With PBEsol+DMFT, we obtain for Mn2FeSi in P4/mmm a max. long-lived d moment (PM state) of 1.846 μ_B and a maximum equal-time d-shell moment of 2.558 μ_B.